Calculated properties

* tetragonal RhPt8 (I4/mmm), uniaxially strained by +1.5% along [001]: PBEsol+DMFT γel 49.662 mJ/(mol K²)
* cubic Co11Pb5 (Pm-3m): PBEsol+DMFT γel 72.19 mJ/(mol K²)
* cubic cobalt metal (Co) (Pm-3n): PBEsol+DMFT γel 21.96 mJ/(mol K²); vs expt.: Co (P63/mmc): Sommerfeld coefficient 4.73 mJ/(mol K²) (low-temperature specific heat)
* orthorhombic FeCo3 (Pmmn): PBEsol+DMFT γel 47.36 mJ/(mol K²)